How well do first-principles methods describe pyrite-type MnSe2?

Lattice constant a
- calculated, LAK: 6.542 Å
- calculated, BLYP: 6.526 Å
- calculated, PBE+U: 6.533 Å
- calculated, r²SCANh: 6.438 Å
- calculated, RPBE: 6.471 Å
- calculated, PBE0: 6.454 Å
- calculated, SCAN: 6.386 Å
- calculated, HSEsol: 6.367 Å
- calculated, r²SCAN: 6.406 Å
- calculated, r²SCAN+D4: 6.371 Å
- calculated, vdW-DF2: 6.588 Å
- calculated, BEEF-vdW: 6.473 Å
- calculated, revTPSS: 6.303 Å
- calculated, HSE: 6.452 Å
- measured: 6.42 Å (pyrite)

Curie-Weiss temperature
- calculated, r²SCAN: -543 K
- measured: -483 K (pyrite, Curie-Weiss fit 200-475 K, magnetic susceptibility)
- measured: -480 K (pyrite)

Formation energy
- calculated, HSE: -0.711 eV/atom
- calculated, PBE0: -0.722 eV/atom
- calculated, r²SCAN0: -0.836 eV/atom
- calculated, LAK: -0.646 eV/atom
- calculated, PBE+U: -0.559 eV/atom
- calculated, MS2: -0.463 eV/atom
- calculated, B3LYP: -0.685 eV/atom
- calculated, r²SCAN: -0.628 eV/atom
- calculated, r²SCANh: -0.73 eV/atom
- calculated, HSEsol: -0.73 eV/atom
- calculated, revTPSS: -0.345 eV/atom
- calculated, BEEF-vdW: -0.391 eV/atom
- calculated, r²SCAN+rVV10: -0.635 eV/atom
- calculated, r²SCAN+D4: -0.656 eV/atom
- measured: -180.5 kJ/mol, or -0.62359 eV/atom (formation enthalpy, 298 K)
- measured: -180.5 kJ/mol, or -0.6236 eV/atom (formation enthalpy, single crystal, 298.15 K, recalculated from 630-760 K with estimated heat capacity, emf)
- measured: -40 kcal/mol, or -0.578 eV/atom (formation enthalpy)